Task: estimate the LDA result for Cs2CdAsH [P21/m] (remark: doubtful).
Answer: hole mass (harmonic mean over directions) 2.916 m_e

Task: estimate the r2SCAN result for the La-Mg-Al compound La₃Mg₂Al₇ [R3̄m, rhombohedral].
Answer: mean Bader basin volume (La) 24.7 Å³, mean Bader basin volume (Mg) 7.3 Å³ and mean Bader basin volume (Al) 25.1 Å³

Q: What does r2SCAN give for a neutral P vacancy in ZrFe4P2 [P42/mnm] (28-atom cell)?
A: The mean outward shift of the defect site's first shell of neighbours is -0.133 Å and the largest shift of a host atom is 0.203 Å.

Task: estimate the r²SCAN shifted to the HSE06 gap result for BiTiRuO6 [P312].
Answer: refractive index at 589 nm (across c) 3.41 and refractive index at 589 nm (along c) 3.57

Task: estimate the r²SCAN + SOC result for Sc4SeS5 [C2/m] (remark: The undoped crystal's own electrons and holes change the coefficient by 10 μV/K or more up to 10¹⁹ per cm³ at 600 K and up to 10²⁰ at 900 K, and the second set's often at heavier doping and lower temperature too. Those values, of which some even have their sign reversed, hang on the gap, and on giving electrons and holes the same relaxation time. r2SCAN usually makes a gap too narrow. HSE06 gives these bands a gap of 0.95 eV).
Answer: undoped Seebeck coefficient (best conducting, 300 K) -351 μV/K, undoped Seebeck coefficient (best conducting, 600 K) -274 μV/K, undoped Seebeck coefficient (best conducting, 900 K) -188 μV/K, undoped Seebeck coefficient (second, 300 K) -511 μV/K, undoped Seebeck coefficient (second, 600 K) -246 μV/K and undoped Seebeck coefficient (second, 900 K) -206 μV/K

Q: What does r2SCAN give for Li3 P1 S1 Se3 [Cm, monoclinic]?
A: The mean distance from the Li site to its 4 nearest neighbours is 2.543 Å.

Q: What does r2SCAN give for Sc8Si3Te4S [R-3m]?
A: The interband ε2 (3 eV) is 9.7 and the interband ε2 (5 eV) is 7.4.

Q: What does r²SCAN + SOC give for negative charge carriers (e⁻) in AgCu₂TaS₄ (silver copper tantalum sulfide) [P4̄2m, tetragonal]?
A: The highest power factor over relaxation time (with a coefficient of at least 100 microvolt per K, 300 K) is 12 ×10¹⁰ W/(m K² s).

Q: What does r²SCAN+U give for CrTiAsO6 [P-31c]?
A: The field gradient Vzz (O) is 10.1 ×10²¹ V/m², the field gradient's asymmetry (O) is 0.78, the quadrupole coupling size (O) is 6.26 MHz and the highest NQR line (O) is 1.72 MHz.

Q: What does r²SCAN + SOC give for RbInSnF₆ (rubidium indium tin fluoride) [P312, trigonal]?
A: The valence spin splitting is 4 meV and the conduction spin splitting is 0.00 meV.

Q: What does HSE06 give for the (110) surface of CdSnSbP [Cc] (ending in half a plane of Sb over Cd, from the bulk band edges)?
A: The surface ionization energy is 4.76 eV.

Q: What does r2SCAN give for chalcopyrite AgGaS₂ [I4̄2d, tetragonal]?
A: The bulk modulus is 68 GPa.
As measured, AgGaS2 (I-42d) has a bulk modulus of 67 GPa (chalcopyrite).

Task: estimate the HSE06 result for Cs₂SrSnBr₆ (cesium strontium tin bromide) [P4/mmm, tetragonal].
Answer: calculated band gap 1.72 eV

Task: estimate the r²SCAN+U result for Al₂MoF₉ (aluminum molybdenum fluoride) [P3̄m1, trigonal].
Answer: energy above hull 32 meV/atom and density 3.32 g/cm³

Task: estimate the HSE06 result for Na₃AuO₂ (sodium gold oxide) [P4₂/mnm, tetragonal].
Answer: electronic permittivity 2.96, refractive index 1.72, birefringence 0.078, reflectance below the gap 0.070 and electronic polarisability 10.0 Å³ per formula unit

Task: estimate the HISS result for Pd₃Te₄ (palladium telluride) [C2/m, monoclinic].
Answer: density of states within about 0.4 eV of the Fermi level 0.376 states/eV per atom

Task: estimate the r²SCAN+rVV10 shifted to the HSE06 gap result for the Fr-K-Na-Bi compound FrKNaBi [P3̄m1, trigonal].
Answer: calculated onset above band gap 0.22 eV, onset of direct absorption at 10 per μm 1.67 eV, direct absorption at 589 nm 23 per μm and efficiency of an ideal solar cell 0.5 μm thick by direct absorption 6.2 %

Task: estimate the r²SCAN+rVV10 result for Ra₂AgBr₆ (radium silver bromide) [P2₁/c, monoclinic].
Answer: electrons per atom (filled shells, Ag 4d) 9.6, band centre from the valence band top (filled shells, Ag 4d) -3.41 eV, electrons per atom (filled shells, Br 4p) 5.6 and band centre from the valence band top (filled shells, Br 4p) -1.82 eV

Q: What does r²SCAN shifted to the HSE06 gap give for F4 H3 K1 [R3̄c, rhombohedral]?
A: The refractive index at 589 nm (across c) is 1.35 and the refractive index at 589 nm (along c) is 1.30.

Task: estimate the PET-OMat-S+D3(BJ) (machine-learned potential) result for AgZn₂InSe₄ (silver zinc indium selenide) [I4̄2m, tetragonal] (biaxial ε∥ = -1.5%, (001) plane).
Answer: lowest optical phonon at the zone centre (negative if imaginary) 35.88 cm⁻¹

Task: estimate the r2SCAN result for Dy2Cu12Ga5 [R-3m].
Answer: absorption of a small sphere in water (400 to 700 nm) 21 μm²/μm³ and absorption of a small sphere in water (700 to 1350 nm) 3.3 μm²/μm³

Task: estimate the HSE06 result for CaCo₄O₈ (calcium cobalt oxide) [C2/m, monoclinic].
Answer: calculated band gap 2.44 eV

Q: What does r2SCAN give for the Zn-Ga-Al compound Zn₃GaAl [C2/m, monoclinic]?
A: The interband ε2 (3 eV) is 9.4 and the interband ε2 (5 eV) is 2.0.

Q: What does r2SCAN give for the Sc-Au-Zn-Ga compound ScAu₂Zn₂Ga [P3̄m1, trigonal]?
A: The bulk modulus is 104 GPa.